Computed values

* Ba4BeZnP4 (space group I222), (100) face: r2SCAN+rVV10 surface IE (semilocal DFT) 2.57 eV, surface semi-local DFT electron affinity (EA) 1.78 eV
* GeC7 (space group P-43m), biaxially strained by -0.5% in the (001) plane: DFT (PBE) harmonic average of the effective mass of holes over crystal directions 0.349 m_e, total energy per atom referenced to zero strain 1.240 meV atom⁻¹, mean biaxial stress (tension positive) -3.854 GPa
* In4P2AsSb (space group P-42m), point defect Si_Sb, site fraction 1/4: r2SCAN meta-GGA (remark: doubtful) substitutional energy 1.18 eV
* tetragonal PbTiO3 (space group P4mm), at 10 GPa: DFT (PBE) (remark: doubtful) electron band mass 0.71 m_e